First-principles data

formula, symmetry, method, result
Au1 Ga1 Sr4, P4/mmm, MACE-MPA-0 (machine-learned potential), unit cell volume 223.6 Å³; number of atoms in the cell 6
Au1 Mn6 O24 P7, P21/m, r²SCAN+U, cell volume V 932.5 Å³; number of formula units Z 2; volume per atom 12.27 Å³
Ni2 Pt1 Si4, R-3m, DFT (r2SCAN), "cell volume (hexagonal axes, 21 atoms) 285.0 Å³"
cubic SrF2, -, PET-OMat-S (machine-learned potential), cell volume 201.8 Å³; number of atoms in the cell 12